Calculations on Np1 Ru2 Si2 [I4/mmm] with r2SCAN meta-GGA yield an interband contribution to ε$_2$ at 0.5 eV of 64, an interband contribution to ε$_2$ at 0.75 eV of 36, an interband contribution to ε$_2$ at 1 eV of 21, an interband contribution to ε$_2$ at 1.25 eV of 17, an interband contribution to ε$_2$ at 1.5 eV of 16 and an interband contribution to ε$_2$ at 2 eV of 18.